According to r2SCAN, NbWIr2 [P4/mmm] has a σ_abs/V for a small spherical nanoparticle in water at λ = 400–700 nm of 8.5 μm²/μm³ and a σ_abs/V for a small spherical nanoparticle in water at λ = 700–1350 nm of 6.0 μm²/μm³.
According to r2SCAN, Ag6 Al4 Ba1 [No. 187] has a σ_abs/V for a small spherical nanoparticle in water at λ = 400–700 nm of 22 μm²/μm³ and a σ_abs/V for a small spherical nanoparticle in water at λ = 700–1350 nm of 3.4 μm²/μm³.
At the r2SCAN level, Mg1 Ti1 Zn6 [No. 123] shows a σ_abs/V for a small spherical nanoparticle in water at λ = 400–700 nm of 9.4 μm²/μm³ and a σ_abs/V for a small spherical nanoparticle in water at λ = 700–1350 nm of 4.9 μm²/μm³.
At the r2SCAN level, Fe4 Ni3 Si1 [No. 71] shows a σ_abs/V for a small spherical nanoparticle in water at λ = 400–700 nm of 15 μm²/μm³ and a σ_abs/V for a small spherical nanoparticle in water at λ = 700–1350 nm of 4.9 μm²/μm³.